DFT results

* Cu2CdSnTeSe3 (space group Cm), Li on Cd's site, in the growth that favours it most: r2SCAN+rVV10 with HSE06 band edges (remark: further charges may be stable) formation energy with Fermi level in mid gap 0.28 eV
* HgZn3SeTe3 (space group Pmm2, No. 25), [100]–[010] shear strain: +2.25%: SevenNet-l3i5 (machine-learned potential) lowest optical phonon at the zone centre (negative if imaginary) 26.53 cm⁻¹